Calculations on Ti₂VO₄ [Fdd2] (start: r²SCAN+U) with spin-polarised G0W0 from r2SCAN+U (with PBEsol+U's spin-orbit coupling added) yield a splitting of the conduction edge between the spins by G0W0 from r2SCAN+U with spin-orbit coupling of 0.50 eV and a margin from the conduction edge up to the lowest empty d level by G0W0 from r2SCAN+U with spin-orbit coupling of 0.00 eV.